According to HSE06 with spin–orbit coupling, mobile holes (h⁺) in Sr2(O2)F2 (space group C2/m) has a thermopower S with 1e+18 carriers/cm³ at 600 K of 717 uV/K, a thermopower S with 1e+19 carriers/cm³ at 600 K of 519 uV/K, a thermopower S with 1e+20 carriers/cm³ at 600 K of 320 uV/K and a thermopower S with 1e+21 carriers/cm³ at 600 K of 130 uV/K. At the HSE06 with spin–orbit coupling level, electron carriers in Cu2In2Se3S (space group C2) shows a thermopower S with 1e+18 carriers/cm³ at 600 K of -297 uV/K, a thermopower S with 1e+19 carriers/cm³ at 600 K of -129 uV/K and a thermopower S with 1e+20 carriers/cm³ at 600 K of -43 uV/K. According to HSE06 with spin–orbit coupling, electrons in CsCl-type RbBr (space group Pm-3m) has a thermopower S with 1e+18 carriers/cm³ at 600 K of -436 uV/K, a thermopower S with 1e+19 carriers/cm³ at 600 K of -243 uV/K and a thermopower S with 1e+20 carriers/cm³ at 600 K of -86 uV/K. At the r2SCAN with spin–orbit coupling level, mobile holes (h⁺) in monoclinic SrBiO3 (remark: The undoped crystal's own electrons and holes change the coefficient by 10 μV/K or more up to 10¹⁸ per cm³ at 600 K and up to 10¹⁹ at 900 K, and the second set's often at heavier doping and lower temperature too. Those values, of which some even have their sign reversed, hang on the gap, and on giving electrons and holes the same relaxation time. r2SCAN usually makes a gap too narrow. HSE06 gives these bands a gap of 1.06 eV) shows a thermopower S with 1e+18 carriers/cm³ at 600 K of 538 uV/K, a thermopower S with 1e+19 carriers/cm³ at 600 K of 514 uV/K, a thermopower S with 1e+20 carriers/cm³ at 600 K of 318 uV/K and a thermopower S with 1e+21 carriers/cm³ at 600 K of 128 uV/K. At the HSE06 with spin–orbit coupling level, electron carriers in ZnPdTeO6 (space group P-31c) shows a thermopower S with 1e+18 carriers/cm³ at 600 K of -754 uV/K, a thermopower S with 1e+19 carriers/cm³ at 600 K of -556 uV/K, a thermopower S with 1e+20 carriers/cm³ at 600 K of -358 uV/K and a thermopower S with 1e+21 carriers/cm³ at 600 K of -169 uV/K. According to r2SCAN with spin–orbit coupling, electron carriers in LiGe (space group I41/a) (remark: The undoped crystal's own electrons and holes change the coefficient by 10 μV/K or more up to 10²⁰ per cm³ at 300 K, up to 10²¹ at 600 K and up to 10²¹ at 900 K, and the second set's often at heavier doping and lower temperature too. Those values, of which some even have their sign reversed, hang on the overlap, and on giving electrons and holes the same relaxation time. r2SCAN can close a real gap. HSE06 gives these bands no gap) has a thermopower S with 1e+18 carriers/cm³ at 600 K of -3 uV/K, a thermopower S with 1e+19 carriers/cm³ at 600 K of -4 uV/K, a thermopower S with 1e+20 carriers/cm³ at 600 K of -19 uV/K and a thermopower S with 1e+21 carriers/cm³ at 600 K of -66 uV/K. At the r2SCAN with spin–orbit coupling level, mobile holes (h⁺) in MgTiTeO6 (space group P-31c) (remark: The holes are so heavy that they may hop rather than move in bands, which the calculation assumes) shows a thermopower S with 1e+18 carriers/cm³ at 600 K of 882 uV/K, a thermopower S with 1e+19 carriers/cm³ at 600 K of 684 uV/K, a thermopower S with 1e+20 carriers/cm³ at 600 K of 485 uV/K and a thermopower S with 1e+21 carriers/cm³ at 600 K of 286 uV/K. According to r2SCAN with spin–orbit coupling, electron carriers in Sr3P14 (space group P21/c) has a thermopower S with 1e+18 carriers/cm³ at 600 K of -720 uV/K, a thermopower S with 1e+19 carriers/cm³ at 600 K of -521 uV/K, a thermopower S with 1e+20 carriers/cm³ at 600 K of -323 uV/K and a thermopower S with 1e+21 carriers/cm³ at 600 K of -132 uV/K. At the r2SCAN with spin–orbit coupling level, mobile holes (h⁺) in BaMg2Ge2 (space group I4/mmm) (remark: The undoped crystal's own electrons and holes change the coefficient by 10 μV/K or more up to 10²⁰ per cm³ at 300 K, up to 10²¹ at 600 K and up to 10²¹ at 900 K, and the second set's often at heavier doping and lower temperature too. Those values, of which some even have their sign reversed, hang on the overlap, and on giving electrons and holes the same relaxation time. r2SCAN can close a real gap. HSE06 gives these bands no gap) shows a thermopower S with 1e+18 carriers/cm³ at 600 K of -13 uV/K, a thermopower S with 1e+19 carriers/cm³ at 600 K of -13 uV/K, a thermopower S with 1e+20 carriers/cm³ at 600 K of -8 uV/K and a thermopower S with 1e+21 carriers/cm³ at 600 K of 21 uV/K. At the HSE06 level, electron carriers in thulium monoantimonide (space group Fm-3m) shows a thermopower S with 1e+18 carriers/cm³ at 600 K of -9 uV/K, a thermopower S with 1e+19 carriers/cm³ at 600 K of -10 uV/K, a thermopower S with 1e+20 carriers/cm³ at 600 K of -11 uV/K and a thermopower S with 1e+21 carriers/cm³ at 600 K of -16 uV/K. According to r2SCAN with spin–orbit coupling, mobile holes (h⁺) in half-Heusler DyAuPb (remark: The undoped crystal's own electrons and holes change the coefficient by 10 μV/K or more up to 10²⁰ per cm³ at 300 K, up to 10²⁰ at 600 K and up to 10²⁰ at 900 K, and the second set's often at heavier doping and lower temperature too. Those values, of which some even have their sign reversed, hang on the overlap, and on giving electrons and holes the same relaxation time. r2SCAN can close a real gap. In the DFT code and without spin-orbit coupling, HSE06 gives these bands no gap) has a thermopower S with 1e+18 carriers/cm³ at 600 K of -50 uV/K, a thermopower S with 1e+19 carriers/cm³ at 600 K of -46 uV/K, a thermopower S with 1e+20 carriers/cm³ at 600 K of 0 uV/K and a thermopower S with 1e+21 carriers/cm³ at 600 K of 45 uV/K. At the r2SCAN with spin–orbit coupling level, holes in BaPbF6 (space group R-3) (remark: The holes are so heavy that they may hop rather than move in bands, which the calculation assumes) shows a thermopower S with 1e+18 carriers/cm³ at 600 K of 930 uV/K, a thermopower S with 1e+19 carriers/cm³ at 600 K of 732 uV/K, a thermopower S with 1e+20 carriers/cm³ at 600 K of 533 uV/K and a thermopower S with 1e+21 carriers/cm³ at 600 K of 336 uV/K. At the r2SCAN with spin–orbit coupling level, electron carriers in MgBeSi2As4 (space group I-4) shows a thermopower S with 1e+18 carriers/cm³ at 600 K of -553 uV/K, a thermopower S with 1e+19 carriers/cm³ at 600 K of -360 uV/K, a thermopower S with 1e+20 carriers/cm³ at 600 K of -200 uV/K and a thermopower S with 1e+21 carriers/cm³ at 600 K of -87 uV/K. At the HSE06 with spin–orbit coupling level, electrons in Ba3ZrTi2O9 (space group P-3m1) shows a thermopower S with 1e+18 carriers/cm³ at 600 K of -701 uV/K, a thermopower S with 1e+19 carriers/cm³ at 600 K of -503 uV/K, a thermopower S with 1e+20 carriers/cm³ at 600 K of -308 uV/K and a thermopower S with 1e+21 carriers/cm³ at 600 K of -134 uV/K. At the HSE06 with spin–orbit coupling level, electron carriers in weberite-type Ag2ZnAlF7 shows a thermopower S with 1e+18 carriers/cm³ at 600 K of -505 uV/K, a thermopower S with 1e+19 carriers/cm³ at 600 K of -309 uV/K and a thermopower S with 1e+20 carriers/cm³ at 600 K of -132 uV/K. According to r2SCAN with spin–orbit coupling, electron carriers in NdSF (space group P4/nmm) has a thermopower S with 1e+18 carriers/cm³ at 600 K of -479 uV/K, a thermopower S with 1e+19 carriers/cm³ at 600 K of -284 uV/K and a thermopower S with 1e+20 carriers/cm³ at 600 K of -113 uV/K. According to r2SCAN with spin–orbit coupling, electron carriers in potassium molybdate(VI) (space group C2/m) has a thermopower S with 1e+18 carriers/cm³ at 600 K of -743 uV/K, a thermopower S with 1e+19 carriers/cm³ at 600 K of -545 uV/K, a thermopower S with 1e+20 carriers/cm³ at 600 K of -347 uV/K and a thermopower S with 1e+21 carriers/cm³ at 600 K of -158 uV/K. At the r2SCAN with spin–orbit coupling level, electron carriers in Y3Ga5TiO14 (space group P321) shows a thermopower S with 1e+18 carriers/cm³ at 600 K of -722 uV/K, a thermopower S with 1e+19 carriers/cm³ at 600 K of -523 uV/K, a thermopower S with 1e+20 carriers/cm³ at 600 K of -324 uV/K and a thermopower S with 1e+21 carriers/cm³ at 600 K of -116 uV/K. According to r2SCAN with spin–orbit coupling, electrons in SrRh2(P2O7)2 (space group P-1) has a thermopower S with 1e+18 carriers/cm³ at 600 K of -725 uV/K, a thermopower S with 1e+19 carriers/cm³ at 600 K of -527 uV/K, a thermopower S with 1e+20 carriers/cm³ at 600 K of -331 uV/K and a thermopower S with 1e+21 carriers/cm³ at 600 K of -146 uV/K. According to HSE06 with spin–orbit coupling, holes in MgS2O7 (space group P-1) (remark: The holes are so heavy that they may hop rather than move in bands, which the calculation assumes) has a thermopower S with 1e+18 carriers/cm³ at 600 K of 779 uV/K, a thermopower S with 1e+19 carriers/cm³ at 600 K of 580 uV/K, a thermopower S with 1e+20 carriers/cm³ at 600 K of 381 uV/K and a thermopower S with 1e+21 carriers/cm³ at 600 K of 178 uV/K. According to r2SCAN with spin–orbit coupling, holes in BaO (space group P63/mmc) has a thermopower S with 1e+18 carriers/cm³ at 600 K of 760 uV/K, a thermopower S with 1e+19 carriers/cm³ at 600 K of 562 uV/K, a thermopower S with 1e+20 carriers/cm³ at 600 K of 365 uV/K and a thermopower S with 1e+21 carriers/cm³ at 600 K of 180 uV/K. According to r2SCAN with spin–orbit coupling, electrons in Rb2TeSe4 (space group C2/m) (remark: The undoped crystal's own electrons and holes change the coefficient by 10 μV/K or more up to 10¹⁸ per cm³ at 900 K, and the second set's often at heavier doping and lower temperature too. Those values hang on the gap, and on giving electrons and holes the same relaxation time. r2SCAN usually makes a gap too narrow. HSE06 gives these bands a gap of 1.62 eV) has a thermopower S with 1e+18 carriers/cm³ at 600 K of -633 uV/K, a thermopower S with 1e+19 carriers/cm³ at 600 K of -436 uV/K, a thermopower S with 1e+20 carriers/cm³ at 600 K of -244 uV/K and a thermopower S with 1e+21 carriers/cm³ at 600 K of -99 uV/K. According to r2SCAN with spin–orbit coupling, holes in brannerite-type CdV2O6 (space group C2/m) has a thermopower S with 1e+18 carriers/cm³ at 600 K of 722 uV/K, a thermopower S with 1e+19 carriers/cm³ at 600 K of 524 uV/K, a thermopower S with 1e+20 carriers/cm³ at 600 K of 329 uV/K and a thermopower S with 1e+21 carriers/cm³ at 600 K of 153 uV/K. At the HSE06 with spin–orbit coupling level, electrons in TlCl2 (space group I41/a) shows a thermopower S with 1e+18 carriers/cm³ at 600 K of -705 uV/K, a thermopower S with 1e+19 carriers/cm³ at 600 K of -507 uV/K, a thermopower S with 1e+20 carriers/cm³ at 600 K of -309 uV/K and a thermopower S with 1e+21 carriers/cm³ at 600 K of -116 uV/K.